DFT results

Cu₃MgFe₂O₈ (C2/m) by r2SCAN+U => max. atomic moment 3.62 Bohr magnetons, magnetic polarization J 0.00 T, unsigned degree of spin polarisation at EF 0.00 %, E(lowest non-FM order) − E(FM) -58 meV per magnetic atom
CaSnO2S (P4mm) by r2SCAN (remark: without LO-TO splitting) => top zone-centre optical mode 610 1/cm